Computed values

r2SCAN meta-GGA run on TlBa2LaCu2O7 [Pmm2] finished: effective hole mass along the crystallographic c axis = 0.39 m_0, hole effective mass along the a axis = 0.40 m_0